Computed values

## zinc blende gallium phosphide
r2SCAN+D3(BJ) results
unit cell volume: 162.4 Å³
number of formula units Z: 4

## La2ZnSi in Amm2, no. 38
BEEF-vdW results
unit-cell volume: 214.4 Å³
number of atoms in the cell: 8

## Tl2CdSe2 in Ibam, no. 72
r2SCAN+rVV10 results
volume of the conventional unit cell: 606.2 Å³
number of formula units Z: 4

## Y2BP7O22 in R3c, no. 161
r²SCAN results
unit-cell volume (hexagonal axes): 2723 Å³
number of atoms in the cell: 192

## ScAu2 in I4/mmm
r²SCAN results
cell volume V (Z = 2): 109.8 Å³

## UB2O6 in C2/c
MACE-MPA-0+D3(BJ) (machine-learned potential) results
volume of the conventional unit cell (Z = 4): 475.8 Å³

## barium zincate in R-3m, no. 166
GGA-PBEsol results
unit-cell volume (hexagonal axes): 262.8 Å³
number of formula units Z: 3

## (H3O)BF4 in P-1
r2SCAN+rVV10 results
unit-cell volume: 154.4 Å³
number of formula units Z: 2

## GdScS3 in Pnma, no. 62
optB86b-vdW results
unit-cell volume: 423.2 Å³
number of formula units Z: 4
volume per atom: 21.16 Å³

## Pd2Pt8Cu in C2/m, no. 12
r²SCAN results
volume of the conventional unit cell: 345.2 Å³
number of formula units Z: 2

## Ge2SeS3 in Pc
r²SCAN results
volume of the unit cell: 300.1 Å³
number of formula units Z: 2

## Sr2RuH6 in Fm-3m, no. 225
r²SCAN results
unit cell volume: 437.4 Å³
number of formula units Z: 4

## cubic Laves phase PuNi2 in Fd-3m
r²SCAN results
unit cell volume (24 atoms): 356.6 Å³

## Rb2Zn2AsSb in P-6m2
r²SCAN results
cell volume V: 186.9 Å³
number of formula units Z: 1

## SiB2N3 in Imm2
r²SCAN results
unit cell volume (Z = 4): 273.4 Å³

## Al5P3Sb2 in Imm2, no. 44
r²SCAN results
unit cell volume: 474.6 Å³
number of formula units Z: 2

## CaCdGa3 in F222, no. 22
PET-MAD-S 1.6 (machine-learned potential) results
unit cell volume (20 atoms): 417.8 Å³

## magnesium oxide in F-43m, no. 216
CHGNet 0.3.0 (machine-learned potential) results
conventional cell volume: 100.1 Å³
number of atoms in the cell: 8
volume per atom: 12.51 Å³

## MgGa2GeN4 in Pmm2, no. 25
r²SCAN results
unit cell volume (Z = 1): 93.24 Å³
volume per atom: 11.65 Å³

## AuSbTeSe in P3m1, no. 156
r2SCAN+rVV10 results
cell volume V (Z = 1): 112.3 Å³
volume per atom: 28.08 Å³

## CaBe2Ge2-type LaNi2As2
GGA-PBE results
unit cell volume: 172.2 Å³
number of atoms in the cell: 10

## InGaAs2 in P3m1
GGA-PBE results
unit cell volume (4 atoms): 106.7 Å³

## Cd5SeS4 in Cmc21, no. 36
r2SCAN+rVV10 results
conventional cell volume: 1027 Å³
number of formula units Z: 4

## VTiO4 in Cmmm, no. 65
SevenNet-l3i5 (machine-learned potential) results
volume of the conventional unit cell: 126.0 Å³
number of formula units Z: 2

## Sc3Ru2IrAl3 in P-62m, no. 189
r²SCAN results
unit cell volume: 152.4 Å³
number of atoms in the cell: 9

## Sn2SbS2I3 in Cmc21, no. 36
r2SCAN+rVV10 results
cell volume V: 1033 Å³
number of atoms in the cell: 32

## SiH2F2 in Fmm2, no. 42
r2SCAN+D4 results
unit-cell volume (Z = 4): 258.6 Å³

## CaGd2S2F4 in I4/mmm
r²SCAN results
unit-cell volume (18 atoms): 282.1 Å³

## Hf4Sb2AsP in P-3m1, no. 164
r2SCAN+SOC results
cell volume V: 168.5 Å³
number of atoms in the cell: 8

## Ti2InN in R-3m, no. 166
r²SCAN results
volume of the conventional unit cell (hexagonal axes, 12 atoms): 172.1 Å³

## Ta5W in P4/mmm, no. 123
r²SCAN results
unit cell volume (Z = 1): 105.8 Å³

## Ta3MoCo2 in Fmm2
GGA-PBEsol results
unit cell volume (24 atoms): 352.8 Å³
volume per atom: 14.70 Å³